First-principles data

Co<sub>3</sub>PdSe<sub>4</sub>S<sub>4</sub> (C2/m); r2SCAN+rVV10; mean distance d<sub>avg</sub> of the 6 nearest atoms from the Pd site 2.420 Å